First-principles data

BCuNi2 in C2/m, no. 12 by r²SCAN -> energy above hull 43 meV/atom, cohesive energy 5.02 eV/atom, states at Fermi level 0.40 per eV per atom, unenhanced Sommerfeld coefficient 3.72 mJ/(mol K²), density 8.38 g/cm³
LaScY4 in C2/m, no. 12 by r²SCAN -> energy above hull 80 meV/atom, cohesive energy 3.99 eV/atom, states at Fermi level 1.17 per eV per atom, unenhanced Sommerfeld coefficient 16.56 mJ/(mol K²), density 4.55 g/cm³
Ga2InLa5 in I4/mcm, no. 140 by r²SCAN -> energy above hull 7 meV/atom, cohesive energy 4.01 eV/atom, states at Fermi level 0.96 per eV per atom, unenhanced Sommerfeld coefficient 18.08 mJ/(mol K²), density 6.25 g/cm³
O4PtV in I41md, no. 109 by r²SCAN -> isochoric heat capacity (50 K) 9.6 J/(mol K), isochoric heat capacity (100 K) 34.8 J/(mol K), isochoric heat capacity (200 K) 79.2 J/(mol K), isochoric heat capacity (298 K) 106.2 J/(mol K), isochoric heat capacity (600 K) 135.6 J/(mol K), isochoric heat capacity (1000 K) 144.6 J/(mol K)
MoPt2Ta in Pmmm, no. 47 by PBEsol+DMFT -> electronic heat capacity coefficient γ 8.712 mJ/(mol K²)
Ag2Co2Cu3 in C2/m, no. 12 by PBEsol+DMFT -> electronic heat capacity coefficient γ 109.41 mJ/(mol K²)
AlLaO3 in C2/c, no. 15 by r2SCAN, harmonic -> ratio of the lowest phonon gap's upper edge to its lower (1 if there is no gap) by r2SCAN 1.11, zero-point energy by r2SCAN 71.4 meV per atom, vibrational entropy at 298 K by r2SCAN 97.0 J/(mol K)
BaCaPt in P4/nmm, no. 129 by r²SCAN -> energy above hull 51 meV/atom, cohesive energy 3.99 eV/atom, states at Fermi level 0.41 per eV per atom, unenhanced Sommerfeld coefficient 2.91 mJ/(mol K²), density 6.58 g/cm³, formation energy with spin-orbit coupling -0.686 eV/atom